Computed values

compound, symmetry, functional, result
Sn4Ag3MgSr2, P-4m2, r2SCAN, mean atoms-in-molecules (AIM) charge on Sr 1.42 e; mean atoms-in-molecules (AIM) charge on Mg 1.50 e; mean atoms-in-molecules (AIM) charge on Ag -0.62 e; mean atoms-in-molecules (AIM) charge on Sn -0.62 e
UHg2Se2, C2/m, r2SCAN+rVV10, mean atoms-in-molecules (AIM) charge on Hg 0.08 e; mean atoms-in-molecules (AIM) charge on U 1.90 e; mean atoms-in-molecules (AIM) charge on Se -1.03 e
Ru5Hf2B2Sb, P4/mbm, r2SCAN, mean atoms-in-molecules (AIM) charge on Hf 1.76 e; mean atoms-in-molecules (AIM) charge on Ru -0.63 e; mean atoms-in-molecules (AIM) charge on B -0.34 e; mean atoms-in-molecules (AIM) charge on Sb 0.30 e
IrK3H6, Fm-3m, r2SCAN, mean atoms-in-molecules (AIM) charge on K 0.80 e; mean atoms-in-molecules (AIM) charge on Ir 0.12 e; mean atoms-in-molecules (AIM) charge on H -0.42 e